## AuNi2Fe (P-1, no. 2)
r2SCAN results
unit-cell volume (48 atoms): 610.1 Å³
volume per atom: 12.71 Å³

## ordered MgSe0.5S2.5 (C2/c, no. 15)
PBEsol results
unit-cell volume (32 atoms): 641.3 Å³
volume per atom: 20.04 Å³

## ZnLaSi (I-4m2, no. 119)
MACE-MPA-0 (machine-learned potential) results
unit-cell volume: 269.1 Å³
number of atoms in the cell: 12

## FeMn4C2 (P1, no. 1)
PBE results
unit-cell volume: 128.0 Å³
number of atoms in the cell: 14

## Sn3AgBa (I4mm, no. 107)
PBEsol results
unit-cell volume (Z = 2): 280.0 Å³
volume per atom: 28.00 Å³

## half-Heusler NiTiSi
PBE results
unit-cell volume (Z = 4): 173.3 Å³
volume per atom: 14.44 Å³

## Sb2SeTe2 (Cm)
PET-MAD-S 1.6+D3(BJ) (machine-learned potential) results
unit-cell volume (Z = 4): 621.7 Å³
volume per atom: 31.09 Å³

## PbSr4S5 (I4/m, no. 87)
HSE06 results
unit-cell volume (Z = 2): 547.3 Å³

## Ga2BP3 (P3m1, no. 156)
MS2 results
unit-cell volume: 105.8 Å³
number of atoms in the cell: 6

## BaIrS2 (Cmcm)
PET-MAD-S 1.6 (machine-learned potential) results
unit-cell volume (Z = 4): 393.6 Å³

## ruthenium tetroxide (I-42m, no. 121)
sX-LDA results
unit-cell volume (Z = 2): 140.2 Å³
volume per atom: 14.02 Å³

## Ni3Co5Pt2 (P3m1, no. 156)
EAM (force field) results
unit-cell volume (10 atoms): 117.2 Å³

## AgMnSrP (P4/nmm, no. 129)
PBEsol results
unit-cell volume (8 atoms): 158.0 Å³
volume per atom: 19.75 Å³

## TaSiC2 (Pmm2, no. 25)
MS2 results
unit-cell volume (4 atoms): 45.67 Å³

## CdBe2HgTe4 (I-4)
PBEsol results
unit-cell volume: 438.7 Å³
number of formula units Z: 2

## Na2Se2O7 (C2/c, no. 15)
HSE06 results
unit-cell volume (44 atoms): 711.0 Å³

## CdKRbO2 (I4mm, no. 107)
SevenNet-l3i5+D3(BJ) (machine-learned potential) results
unit-cell volume: 231.4 Å³
number of atoms in the cell: 10

## InHg2AgSe2S2 (Fmm2, no. 42)
MACE-MPA-0+D3(BJ) (machine-learned potential) results
unit-cell volume: 863.5 Å³
number of atoms in the cell: 32
volume per atom: 26.98 Å³

## SnAl2 (Fm-3m, no. 225)
PBE results
unit-cell volume: 300.8 Å³
number of formula units Z: 4
volume per atom: 25.07 Å³

## SiSeS (Ima2, no. 46)
LDA results
unit-cell volume (Z = 4): 295.4 Å³
volume per atom: 24.62 Å³

## C54 titanium disilicide (Fddd, no. 70)
PBEsol results
unit-cell volume: 330.9 Å³
number of atoms in the cell: 24
volume per atom: 13.79 Å³

## Au3AgCa8 (P422, no. 89)
r2SCAN+SOC results
unit-cell volume (12 atoms): 355.8 Å³

## TaMo (C2/m)
PET-MAD-S 1.6 (machine-learned potential) results
unit-cell volume: 202.0 Å³
number of atoms in the cell: 12
volume per atom: 16.84 Å³

## yttrium orthoaluminate (R-3c, no. 167)
PBEsol results
unit-cell volume (hexagonal axes, Z = 6): 301.4 Å³
volume per atom: 10.05 Å³